DFT results

Crystal  Space group  Method  Result
Ca<sub>5</sub>CdO<sub>6</sub>  C2/m  DFT (r2SCAN)  electron DOS effective mass 0.43 m_e; conduction band effective density of states N<sub>c</sub> at 300 K 7e+18 cm^-3; ΔE to next CB 2.32 eV; m<sub>h</sub>* 3.0 m_e; density-of-states mass m<sub>d</sub>* for holes 13 m_e; VB effective density of states at 300 K 1.1e+21 cm^-3
GaP<sub>2</sub>Rb<sub>3</sub>  Ibam  r2SCAN+rVV10  electron DOS effective mass 0.20 m_e; conduction band effective density of states N<sub>c</sub> at 300 K 2.2e+18 cm^-3; ΔE to next CB 1.07 eV; m<sub>h</sub>* 1.3 m_e; density-of-states mass m<sub>d</sub>* for holes 2.0 m_e; VB effective density of states at 300 K 7e+19 cm^-3
Y<sub>3</sub>Fe<sub>4</sub>CmO<sub>12</sub>  Pm  r2SCAN+U  electron DOS effective mass 4.3 m_e; conduction band effective density of states N<sub>c</sub> at 300 K 2.2e+20 cm^-3; spacing of the two lowest conduction bands in the spin channel of the CBM 0.01 eV; energy of the opposite-spin conduction band minimum above the CBM 0.00 eV; m<sub>h</sub>* 6.7 m_e; density-of-states mass m<sub>d</sub>* for holes 4.9 m_e
KIn3S5  C2/m  DFT (r2SCAN)  electron DOS effective mass 0.25 m_e; conduction band effective density of states N<sub>c</sub> at 300 K 3.1e+18 cm^-3; ΔE to next CB 0.54 eV; m<sub>h</sub>* 1.5 m_e; density-of-states mass m<sub>d</sub>* for holes 3.9 m_e; VB effective density of states at 300 K 1.9e+20 cm^-3
Ba<sub>2</sub>Mg<sub>2</sub>P<sub>3</sub>  C2/m  r2SCAN+rVV10  electron DOS effective mass 1.4 m_e; conduction band effective density of states N<sub>c</sub> at 300 K 4.2e+19 cm^-3; ΔE to next CB 0.29 eV; m<sub>h</sub>* 0.89 m_e; density-of-states mass m<sub>d</sub>* for holes 1.4 m_e; VB effective density of states at 300 K 4.3e+19 cm^-3
ordered In<sub>0.5</sub>Ga<sub>0.5</sub>As<sub>0.5</sub>P<sub>0.5</sub>  R3m  r2SCAN+rVV10  electron DOS effective mass 0.070 m_e; conduction band effective density of states N<sub>c</sub> at 300 K 4.7e+17 cm^-3; ΔE to next CB 1.22 eV; m<sub>h</sub>* 0.36 m_e; density-of-states mass m<sub>d</sub>* for holes 0.90 m_e; VB effective density of states at 300 K 2.2e+19 cm^-3
F<sub>6</sub>InRb<sub>2</sub>W  Fm-3m  r2SCAN+U  electron DOS effective mass 6.6 m_e; conduction band effective density of states N<sub>c</sub> at 300 K 4.2e+20 cm^-3; spacing of the two lowest conduction bands in the spin channel of the CBM 0.11 eV; density-of-states mass m<sub>d</sub>* for holes 36 m_e; VB effective density of states at 300 K 5.3e+21 cm^-3; spacing between the uppermost valence band and the next one of like spin 0.00 eV
C9H10EuNO12  P-1  r2SCAN+rVV10  electron DOS effective mass 17 m_e; conduction band effective density of states N<sub>c</sub> at 300 K 1.8e+21 cm^-3; spacing of the two lowest conduction bands in the spin channel of the CBM 0.00 eV; energy of the opposite-spin conduction band minimum above the CBM 2.88 eV; m<sub>h</sub>* 24 m_e; in-plane hole effective mass 32 m_e
Fr<sub>3</sub>O<sub>4</sub>Pt  I4/mmm  DFT (r2SCAN)  electron DOS effective mass 5.8 m_e; conduction band effective density of states N<sub>c</sub> at 300 K 3.5e+20 cm^-3; spacing of the two lowest conduction bands in the spin channel of the CBM 0.00 eV; m<sub>h</sub>* 6.4 m_e; density-of-states mass m<sub>d</sub>* for holes 4.9 m_e; VB effective density of states at 300 K 2.7e+20 cm^-3
Na<sub>4</sub>P<sub>4</sub>Ra<sub>3</sub>  Immm  r2SCAN+rVV10  electron DOS effective mass 1.3 m_e; conduction band effective density of states N<sub>c</sub> at 300 K 3.8e+19 cm^-3; ΔE to next CB 1.01 eV; m<sub>h</sub>* 0.72 m_e; density-of-states mass m<sub>d</sub>* for holes 1.2 m_e; VB effective density of states at 300 K 3.1e+19 cm^-3
NaTbSe2  R-3m  r2SCAN+rVV10  electron DOS effective mass 1.3 m_e; conduction band effective density of states N<sub>c</sub> at 300 K 3.6e+19 cm^-3; ΔE to next CB 2.45 eV; m<sub>h</sub>* 0.79 m_e; density-of-states mass m<sub>d</sub>* for holes 1.5 m_e; VB effective density of states at 300 K 4.6e+19 cm^-3
MnO<sub>3</sub>Sc  P6<sub>3</sub>cm  r2SCAN+U  electron DOS effective mass 1.1 m_e; conduction band effective density of states N<sub>c</sub> at 300 K 2.8e+19 cm^-3; spacing of the two lowest conduction bands in the spin channel of the CBM 0.00 eV; energy of the opposite-spin conduction band minimum above the CBM 0.59 eV; m<sub>h</sub>* 5.2 m_e; density-of-states mass m<sub>d</sub>* for holes 4.7 m_e
Cl<sub>4</sub>CsSb  C2/m  r2SCAN+rVV10  electron DOS effective mass 3.6 m_e; conduction band effective density of states N<sub>c</sub> at 300 K 1.7e+20 cm^-3; ΔE to next CB 0.00 eV; m<sub>h</sub>* 2.5 m_e; density-of-states mass m<sub>d</sub>* for holes 7.3 m_e; VB effective density of states at 300 K 4.9e+20 cm^-3
C9H16B9NO  P-1  r2SCAN+rVV10  electron DOS effective mass 8.6 m_e; conduction band effective density of states N<sub>c</sub> at 300 K 6.3e+20 cm^-3; ΔE to next CB 0.03 eV; m<sub>h</sub>* 31 m_e; density-of-states mass m<sub>d</sub>* for holes 18 m_e; VB effective density of states at 300 K 1.9e+21 cm^-3
AgBr<sub>4</sub>Li<sub>3</sub>  Pmn2<sub>1</sub>  r2SCAN+rVV10  electron DOS effective mass 0.40 m_e; conduction band effective density of states N<sub>c</sub> at 300 K 6.4e+18 cm^-3; ΔE to next CB 1.22 eV; m<sub>h</sub>* 3.3 m_e; density-of-states mass m<sub>d</sub>* for holes 5.0 m_e; VB effective density of states at 300 K 2.8e+20 cm^-3
Mg<sub>30</sub>MnO<sub>32</sub>V  P4/mmm  r2SCAN+U  electron DOS effective mass 0.27 m_e; conduction band effective density of states N<sub>c</sub> at 300 K 3.5e+18 cm^-3; spacing of the two lowest conduction bands in the spin channel of the CBM 0.88 eV; energy of the opposite-spin conduction band minimum above the CBM 0.04 eV; density-of-states mass m<sub>d</sub>* for holes 22 m_e; VB effective density of states at 300 K 2.7e+21 cm^-3
CaErAgTe3  P21/m  r2SCAN+rVV10  electron DOS effective mass 0.46 m_e; conduction band effective density of states N<sub>c</sub> at 300 K 7.8e+18 cm^-3; ΔE to next CB 0.29 eV; m<sub>h</sub>* 0.43 m_e; density-of-states mass m<sub>d</sub>* for holes 0.70 m_e; VB effective density of states at 300 K 1.5e+19 cm^-3
Ag2SnCl6  R-3  r2SCAN+rVV10  electron DOS effective mass 0.65 m_e; conduction band effective density of states N<sub>c</sub> at 300 K 1.3e+19 cm^-3; ΔE to next CB 1.95 eV; m<sub>h</sub>* 9.7 m_e; density-of-states mass m<sub>d</sub>* for holes 18 m_e; VB effective density of states at 300 K 1.9e+21 cm^-3
F<sub>6</sub>PbRb<sub>2</sub>Zn  Fm-3m  DFT (r2SCAN)  electron DOS effective mass 2.1 m_e; conduction band effective density of states N<sub>c</sub> at 300 K 7.8e+19 cm^-3; ΔE to next CB 1.19 eV; m<sub>h</sub>* 0.93 m_e; density-of-states mass m<sub>d</sub>* for holes 2.4 m_e; VB effective density of states at 300 K 9.2e+19 cm^-3
Bi<sub>2</sub>MgNi<sub>2</sub>Zr  I-42d  DFT (r2SCAN)  electron DOS effective mass 2.1 m_e; conduction band effective density of states N<sub>c</sub> at 300 K 7.4e+19 cm^-3; ΔE to next CB 0.00 eV; m<sub>h</sub>* 0.34 m_e; density-of-states mass m<sub>d</sub>* for holes 0.32 m_e; VB effective density of states at 300 K 4.6e+18 cm^-3
AgCuSe  Cm  r2SCAN+rVV10  electron DOS effective mass 0.38 m_e; conduction band effective density of states N<sub>c</sub> at 300 K 5.9e+18 cm^-3; ΔE to next CB 1.00 eV; m<sub>h</sub>* 0.58 m_e; density-of-states mass m<sub>d</sub>* for holes 2.3 m_e; VB effective density of states at 300 K 8.7e+19 cm^-3
AuIrS2  R-3m  DFT (r2SCAN)  electron DOS effective mass 1.4 m_e; conduction band effective density of states N<sub>c</sub> at 300 K 4.2e+19 cm^-3; ΔE to next CB 1.95 eV; m<sub>h</sub>* 0.71 m_e; density-of-states mass m<sub>d</sub>* for holes 2.8 m_e; VB effective density of states at 300 K 1.2e+20 cm^-3
cryolite-type F<sub>6</sub>Na<sub>3</sub>Ti  -  r2SCAN+U  electron DOS effective mass 25 m_e; conduction band effective density of states N<sub>c</sub> at 300 K 3.1e+21 cm^-3; spacing of the two lowest conduction bands in the spin channel of the CBM 0.00 eV; energy of the opposite-spin conduction band minimum above the CBM 0.66 eV; density-of-states mass m<sub>d</sub>* for holes 16 m_e; VB effective density of states at 300 K 1.6e+21 cm^-3
BaMg2(PO4)2  P-3  DFT (r2SCAN)  electron DOS effective mass 0.54 m_e; conduction band effective density of states N<sub>c</sub> at 300 K 9.8e+18 cm^-3; ΔE to next CB 1.76 eV; m<sub>h</sub>* 13 m_e; density-of-states mass m<sub>d</sub>* for holes 26 m_e; VB effective density of states at 300 K 3.2e+21 cm^-3
Ba<sub>3</sub>Cr<sub>2</sub>O<sub>8</sub>  C2  r2SCAN+U  electron DOS effective mass 11 m_e; conduction band effective density of states N<sub>c</sub> at 300 K 9.5e+20 cm^-3; spacing of the two lowest conduction bands in the spin channel of the CBM 0.00 eV; energy of the opposite-spin conduction band minimum above the CBM 0.81 eV; m<sub>h</sub>* 7.3 m_e; density-of-states mass m<sub>d</sub>* for holes 5.4 m_e
HgO<sub>7</sub>P<sub>2</sub>Pd  C2/c  DFT (r2SCAN)  electron DOS effective mass 3.0 m_e; conduction band effective density of states N<sub>c</sub> at 300 K 1.3e+20 cm^-3; ΔE to next CB 0.43 eV; m<sub>h</sub>* 6.0 m_e; density-of-states mass m<sub>d</sub>* for holes 14 m_e; VB effective density of states at 300 K 1.3e+21 cm^-3
CsBa2LaBr8  Pmmm  r2SCAN+rVV10  electron DOS effective mass 24 m_e; conduction band effective density of states N<sub>c</sub> at 300 K 3e+21 cm^-3; ΔE to next CB 0.00 eV; m<sub>h</sub>* 1.5 m_e; density-of-states mass m<sub>d</sub>* for holes 4.1 m_e; VB effective density of states at 300 K 2.1e+20 cm^-3
CrMn<sub>3</sub>O<sub>24</sub>P<sub>6</sub>  R3  r2SCAN+U  electron DOS effective mass 6.6 m_e; conduction band effective density of states N<sub>c</sub> at 300 K 4.2e+20 cm^-3; spacing of the two lowest conduction bands in the spin channel of the CBM 0.00 eV; energy of the opposite-spin conduction band minimum above the CBM 1.11 eV; m<sub>h</sub>* 9.8 m_e; density-of-states mass m<sub>d</sub>* for holes 11 m_e
CdHfO<sub>6</sub>Te  P-31c  DFT (r2SCAN)  electron DOS effective mass 0.39 m_e; conduction band effective density of states N<sub>c</sub> at 300 K 6.2e+18 cm^-3; ΔE to next CB 0.74 eV; m<sub>h</sub>* 2.8 m_e; density-of-states mass m<sub>d</sub>* for holes 5.2 m_e; VB effective density of states at 300 K 3e+20 cm^-3
LiNpS<sub>4</sub>Y  Imma  r2SCAN+rVV10  electron DOS effective mass 12 m_e; conduction band effective density of states N<sub>c</sub> at 300 K 1.1e+21 cm^-3; spacing of the two lowest conduction bands in the spin channel of the CBM 0.00 eV; m<sub>h</sub>* 3.6 m_e; density-of-states mass m<sub>d</sub>* for holes 3.7 m_e; VB effective density of states at 300 K 1.8e+20 cm^-3
Cl<sub>7</sub>OsTl<sub>3</sub>  Cm  r2SCAN+rVV10  electron DOS effective mass 6.1 m_e; conduction band effective density of states N<sub>c</sub> at 300 K 3.7e+20 cm^-3; spacing of the two lowest conduction bands in the spin channel of the CBM 0.00 eV; m<sub>h</sub>* 2.7 m_e; density-of-states mass m<sub>d</sub>* for holes 2.8 m_e; VB effective density of states at 300 K 1.2e+20 cm^-3
Ag2ScAlO4  P-3m1  DFT (r2SCAN)  electron DOS effective mass 0.62 m_e; conduction band effective density of states N<sub>c</sub> at 300 K 1.2e+19 cm^-3; ΔE to next CB 1.47 eV; m<sub>h</sub>* 1.2 m_e; density-of-states mass m<sub>d</sub>* for holes 6.3 m_e; VB effective density of states at 300 K 4e+20 cm^-3